| formula | space group | theory | result |
|---|---|---|---|
| 2H-tungsten diselenide | - | PBE+D3(BJ) | volume of the conventional unit cell 119.2 Å³; number of formula units Z 2 |
| Bi2Te2S | R-3m | PBE+D3(BJ) | unit cell volume (hexagonal axes) 459.1 Å³; number of atoms in the cell 15 |
| CdZnO2 | I-42d | r2SCAN+rVV10 | volume of the conventional unit cell 218.9 Å³; number of formula units Z 4 |
| Sc3Hf2ZrIr6 | Cmmm | HSE03 | unit cell volume (24 atoms) 410.1 Å³ |
| BaUPO2 | Cmcm | DFT-r2SCAN | unit cell volume 416.2 Å³; number of atoms in the cell 20 |
| fluorite-type PtIn2 | - | PET-OMAD-S (machine-learned potential) | volume of the unit cell (12 atoms) 259.0 Å³ |
| CdZn2As2 | I41/acd | DFT-r2SCAN | unit cell volume (Z = 32) 3525 Å³ |
| AuInS2 | R-3m | DFT (LDA) | cell volume V (hexagonal axes, 12 atoms) 273.2 Å³ |
| Sc2ZnAl | Fm-3m | PET-OMat-S (machine-learned potential) | volume of the unit cell (16 atoms) 307.0 Å³; volume per atom 19.19 Å³ |
| lutetium oxyhydroxide | P21/m | DFT-PBE | unit cell volume 85.28 Å³; number of formula units Z 2; volume per atom 10.66 Å³ |
| K2IBr3 | R-3m | DFT-r2SCAN | conventional cell volume (hexagonal axes) 770.0 Å³; number of formula units Z 3 |
| Hg5Se2Te3 | I-4m2 | DFT-PBEsol | cell volume V 647.4 Å³; number of atoms in the cell 20 |